a-Co–Hf–Si–B (73 at.% Co, 6 at.% Hf, 5 at.% Si and 16 at.% B) | r2SCAN (remark: a learned potential made the glass; this method failed its lab check) | κ$_{lat}$ at room temperature 0.79 W/mK
a-Co–Zr–Fe–B (65 at.% Co, 15 at.% Zr, 14 at.% Fe and 6 at.% B) | r2SCAN (remark: a learned potential made the glass; this method failed its lab check) | κ$_{lat}$ at room temperature 0.80 W/mK